tetragonal Li2YGaTe4 (I-4)
functional: PET-OMat-S (machine-learned potential)
unit cell volume (Z = 2): 547.6 Å³

rock-salt SnSe (Fm-3m)
functional: PET-OMAD-S (machine-learned potential)
unit cell volume: 210.3 Å³
number of formula units Z: 4

orthorhombic CaZn3O4 (Amm2)
functional: SevenNet-0 (machine-learned potential)
unit cell volume (Z = 2): 227.9 Å³

triclinic BeH2B2O5 (P1)
functional: r2SCAN0
unit cell volume (10 atoms): 65.30 Å³

CdZnSe2 (P63mc)
functional: Stillinger-Weber (force field)
unit cell volume (8 atoms): 200.6 Å³

monoclinic Li2NpSn3Se6 (C2/m)
functional: r2SCAN+rVV10
unit cell volume: 602.6 Å³
number of atoms in the cell: 24
volume per atom: 25.11 Å³

rhombohedral KCN (potassium cyanide) (R3m)
functional: DFT (r2SCAN)
unit cell volume (hexagonal axes): 173.6 Å³
number of atoms in the cell: 9

rhombohedral MgPdO3 (R-3)
functional: hybrid DFT (HSE06)
unit cell volume (hexagonal axes): 312.4 Å³
number of formula units Z: 6
volume per atom: 10.41 Å³

tetragonal MgPd2Sb (I4/mmm)
functional: DFT (r2SCAN)
unit cell volume: 273.8 Å³
number of formula units Z: 4

cubic TaNbWMo (F-43m)
functional: DFT (r2SCAN)
unit cell volume: 267.6 Å³
number of formula units Z: 4
volume per atom: 16.73 Å³

rhombohedral Sb2Se2Te (R-3m)
functional: r2SCAN+D4
unit cell volume (hexagonal axes): 434.9 Å³
number of atoms in the cell: 15

AlAsO4 (P1)
functional: hybrid DFT (HSE06)
unit cell volume: 383.0 Å³
number of atoms in the cell: 24

tetragonal LiMnSb (P4/nmm)
functional: DFT (PBE)
unit cell volume: 118.2 Å³
number of formula units Z: 2

orthorhombic KLaTi2O6 (Amm2)
functional: MACE-MPA-0 (machine-learned potential)
unit cell volume (20 atoms): 245.5 Å³

orthorhombic MnFe2Pb3 (Cmmm)
functional: DFT (PBEsol)
unit cell volume: 230.3 Å³
number of atoms in the cell: 12

orthorhombic ordered YCo4Si0.5Ge0.5 (Immm)
functional: PET-OMat-S (machine-learned potential)
unit cell volume (24 atoms): 330.2 Å³

trigonal CoAuCu (P3m1)
functional: EAM (force field)
unit cell volume (3 atoms): 40.81 Å³
volume per atom: 13.60 Å³

perovskite HoVO3
functional: r2SCAN+U
unit cell volume (20 atoms): 221.6 Å³

monoclinic SnPbGe3Si3 (Pm)
functional: AM05
unit cell volume: 200.8 Å³
number of formula units Z: 1
volume per atom: 25.10 Å³

monoclinic Hf2ZrVO8 (C2/m)
functional: MACE-MPA-0 (machine-learned potential)
unit cell volume: 255.7 Å³
number of atoms in the cell: 24

trigonal Sb5GaN4As2 (P31m)
functional: DFT (r2SCAN)
unit cell volume (Z = 1): 253.3 Å³
volume per atom: 21.11 Å³

cubic CoNi (Pm-3m)
functional: DFT (PBEsol)
unit cell volume (2 atoms): 21.24 Å³

monoclinic AcInSe2 (P2_1/m)
functional: DFT (r2SCAN)
unit cell volume: 232.2 Å³
number of atoms in the cell: 8

monoclinic RbPO3 (rubidium metaphosphate) (P2_1/c)
functional: DFT (r2SCAN)
unit cell volume (Z = 4): 331.8 Å³